Computed values

| Crystal | Symmetry | Method | Unit cell volume [Å³] | Number of formula units Z |
|---|---|---|---|---|
| Bi2Ir3Ta3 | No. 2 | r²SCAN+rVV10 | 1647 | 10 |